- orthorhombic La2Cu3 [#64]: r²SCAN formation energy relative to the convex hull 52 meV per atom, cohesive energy of the solid 4.04 eV/atom, N(E_F) 0.70 per eV per atom, bare Sommerfeld coefficient 8.25 mJ/(mol K²), density 7.44 g/cm3
- monoclinic Sc4GeSbSe2 [#10]: r²SCAN formation energy relative to the convex hull 36 meV per atom, cohesive energy of the solid 4.90 eV/atom, N(E_F) 0.27 per eV per atom, bare Sommerfeld coefficient 5.04 mJ/(mol K²), density 5.03 g/cm3, DFT+SOC formation energy -1.446 eV/atom
- MoCo2Ru [Pmm2]: r²SCAN formation energy relative to the convex hull 138 meV per atom, cohesive energy of the solid 5.22 eV/atom, N(E_F) 0.77 per eV per atom, bare Sommerfeld coefficient 7.28 mJ/(mol K²), density 10.43 g/cm3
- Ba2Sr3Zn7 [P-62m]: r²SCAN formation energy relative to the convex hull 20 meV per atom, cohesive energy of the solid 1.85 eV/atom, N(E_F) 0.69 per eV per atom, bare Sommerfeld coefficient 19.4 mJ/(mol K²), density 4.52 g/cm3
- tetragonal ScAu8 [#139]: r²SCAN formation energy relative to the convex hull 50 meV per atom, cohesive energy of the solid 3.76 eV/atom, N(E_F) 0.39 per eV per atom, bare Sommerfeld coefficient 8.37 mJ/(mol K²), density 16.81 g/cm3, DFT+SOC formation energy -0.279 eV/atom
- Mo2Cr3C2 [C2/m]: r²SCAN formation energy relative to the convex hull 139 meV per atom, cohesive energy of the solid 5.23 eV/atom, N(E_F) 0.60 per eV per atom, bare Sommerfeld coefficient 9.94 mJ/(mol K²), density 8.41 g/cm3
- tetragonal V2ZnAl [#123]: r²SCAN formation energy relative to the convex hull 0.0 meV per atom, cohesive energy of the solid 3.87 eV/atom, N(E_F) 0.31 per eV per atom, bare Sommerfeld coefficient 2.96 mJ/(mol K²), density 5.68 g/cm3
- tetragonal Y5Bi4P [#87]: r²SCAN+rVV10 formation energy relative to the convex hull 50 meV per atom, cohesive energy of the solid 4.78 eV/atom, N(E_F) 0.13 per eV per atom, bare Sommerfeld coefficient 3.0 mJ/(mol K²), density 7.41 g/cm3, DFT+SOC formation energy -1.228 eV/atom
- tetragonal TiPd6Cu [#123]: r²SCAN formation energy relative to the convex hull 19 meV per atom, cohesive energy of the solid 4.53 eV/atom, N(E_F) 0.77 per eV per atom, bare Sommerfeld coefficient 14.48 mJ/(mol K²), density 10.75 g/cm3
- monoclinic Pd2O2F3 [#15]: r²SCAN formation energy relative to the convex hull 0.0 meV per atom, cohesive energy of the solid 3.41 eV/atom, N(E_F) 0.19 per eV per atom, bare Sommerfeld coefficient 3.08 mJ/(mol K²), density 6.30 g/cm3
- monoclinic Sc4As2PSe [#10]: r²SCAN formation energy relative to the convex hull 14 meV per atom, cohesive energy of the solid 5.19 eV/atom, N(E_F) 0.23 per eV per atom, bare Sommerfeld coefficient 4.40 mJ/(mol K²), density 4.56 g/cm3
- Sc2MgIn [Pmmm]: r²SCAN formation energy relative to the convex hull 43 meV per atom, cohesive energy of the solid 3.36 eV/atom, N(E_F) 0.74 per eV per atom, bare Sommerfeld coefficient 7.00 mJ/(mol K²), density 4.19 g/cm3
- CaScAu2 [P4/mmm]: r²SCAN formation energy relative to the convex hull 62 meV per atom, cohesive energy of the solid 4.03 eV/atom, N(E_F) 0.63 per eV per atom, bare Sommerfeld coefficient 5.96 mJ/(mol K²), density 9.47 g/cm3, DFT+SOC formation energy -0.816 eV/atom
- Fe3Rh2 [C2/m]: r²SCAN formation energy relative to the convex hull 78 meV per atom, cohesive energy of the solid 5.11 eV/atom, N(E_F) 0.54 per eV per atom, bare Sommerfeld coefficient 6.35 mJ/(mol K²), density 9.51 g/cm3
- Y2Co2Zn15 [R-3m]: r²SCAN formation energy relative to the convex hull 43 meV per atom, cohesive energy of the solid 2.32 eV/atom, N(E_F) 0.32 per eV per atom, bare Sommerfeld coefficient 14.2 mJ/(mol K²), density 7.40 g/cm3
- TiNbCu2Sn4 [P4mm]: r²SCAN formation energy relative to the convex hull 71 meV per atom, cohesive energy of the solid 4.06 eV/atom, N(E_F) 0.30 per eV per atom, bare Sommerfeld coefficient 5.68 mJ/(mol K²), density 8.26 g/cm3, DFT+SOC formation energy -0.066 eV/atom
- orthorhombic NiPd3 [#25]: r²SCAN formation energy relative to the convex hull 76 meV per atom, cohesive energy of the solid 4.19 eV/atom, N(E_F) 1.08 per eV per atom, bare Sommerfeld coefficient 10.24 mJ/(mol K²), density 11.05 g/cm3
- cubic LuNi4Sn [#216]: r²SCAN formation energy relative to the convex hull 8 meV per atom, cohesive energy of the solid 4.73 eV/atom, N(E_F) 0.69 per eV per atom, bare Sommerfeld coefficient 9.84 mJ/(mol K²), density 10.56 g/cm3, DFT+SOC formation energy -0.367 eV/atom
- Au4AlSn [C2/m]: r²SCAN formation energy relative to the convex hull 69 meV per atom, cohesive energy of the solid 3.57 eV/atom, N(E_F) 0.27 per eV per atom, bare Sommerfeld coefficient 3.90 mJ/(mol K²), density 13.99 g/cm3, DFT+SOC formation energy -0.149 eV/atom
- hexagonal YFeNi4 [#187]: r²SCAN formation energy relative to the convex hull 56 meV per atom, cohesive energy of the solid 4.79 eV/atom, N(E_F) 0.72 per eV per atom, bare Sommerfeld coefficient 10.20 mJ/(mol K²), density 7.69 g/cm3
- trigonal Sr3Fe2OsO9 [#164]: r²SCAN+U formation energy relative to the convex hull 0.0 meV per atom, N(E_F) 0.30 per eV per atom, bare Sommerfeld coefficient 10.8 mJ/(mol K²), density 6.42 g/cm3, DFT+SOC formation energy -2.310 eV/atom
- orthorhombic CrCoIr2 [#38]: r²SCAN formation energy relative to the convex hull 63 meV per atom, cohesive energy of the solid 5.74 eV/atom, N(E_F) 0.78 per eV per atom, bare Sommerfeld coefficient 7.36 mJ/(mol K²), density 15.65 g/cm3, DFT+SOC formation energy -0.128 eV/atom
- hexagonal Sc3Ni2Ag3 [#189]: r²SCAN formation energy relative to the convex hull 36 meV per atom, cohesive energy of the solid 4.09 eV/atom, N(E_F) 0.78 per eV per atom, bare Sommerfeld coefficient 14.80 mJ/(mol K²), density 6.90 g/cm3
- LaPd5In2 [Immm]: r²SCAN formation energy relative to the convex hull 62 meV per atom, cohesive energy of the solid 4.32 eV/atom, N(E_F) 0.39 per eV per atom, bare Sommerfeld coefficient 7.36 mJ/(mol K²), density 9.51 g/cm3
- tetragonal LaWN3 [#127]: r²SCAN formation energy relative to the convex hull 56 meV per atom, cohesive energy of the solid 6.42 eV/atom, N(E_F) 0.20 per eV per atom, bare Sommerfeld coefficient 2.30 mJ/(mol K²), density 9.54 g/cm3, DFT+SOC formation energy -1.155 eV/atom
- AgTa4Se6S2 [C2/m]: r²SCAN+rVV10 formation energy relative to the convex hull 21 meV per atom, cohesive energy of the solid 5.44 eV/atom, N(E_F) 0.34 per eV per atom, bare Sommerfeld coefficient 10.5 mJ/(mol K²), density 8.32 g/cm3, DFT+SOC formation energy -0.907 eV/atom
- SrLaGa3 [Cmcm]: r²SCAN formation energy relative to the convex hull 11 meV per atom, cohesive energy of the solid 3.53 eV/atom, N(E_F) 0.51 per eV per atom, bare Sommerfeld coefficient 6.05 mJ/(mol K²), density 5.42 g/cm3
- tetragonal PuIF [#129]: r²SCAN+rVV10 formation energy relative to the convex hull 31 meV per atom, cohesive energy of the solid 4.56 eV/atom, N(E_F) 0.71 per eV per atom, bare Sommerfeld coefficient 5.01 mJ/(mol K²), density 9.03 g/cm3, DFT+SOC formation energy -2.430 eV/atom
- ScRh2Ge [I4/mmm]: r²SCAN formation energy relative to the convex hull 19 meV per atom, cohesive energy of the solid 5.61 eV/atom, N(E_F) 0.25 per eV per atom, bare Sommerfeld coefficient 2.36 mJ/(mol K²), density 9.03 g/cm3
- hexagonal La6PtIn2 [#189]: r²SCAN formation energy relative to the convex hull 26 meV per atom, cohesive energy of the solid 4.40 eV/atom, N(E_F) 0.86 per eV per atom, bare Sommerfeld coefficient 18.27 mJ/(mol K²), density 7.16 g/cm3, DFT+SOC formation energy -0.612 eV/atom
- orthorhombic Ca3Zn6Ga5 [#59]: r²SCAN formation energy relative to the convex hull 38 meV per atom, cohesive energy of the solid 2.47 eV/atom, N(E_F) 0.27 per eV per atom, bare Sommerfeld coefficient 9.0 mJ/(mol K²), density 5.54 g/cm3
- rhombohedral Na4PuHf3S8 [#166]: r²SCAN formation energy relative to the convex hull 52 meV per atom, cohesive energy of the solid 4.86 eV/atom, N(E_F) 0.33 per eV per atom, bare Sommerfeld coefficient 12.5 mJ/(mol K²), density 5.75 g/cm3, DFT+SOC formation energy -1.716 eV/atom